{"formula": "ordered Cd0.5Zn0.5Te", "sg": "No. 156", "case": "Al_Zn", "xc": "r2SCAN+rVV10 with HSE06 band edges", "donor level (+/0) below Ec [eV]": 0.02}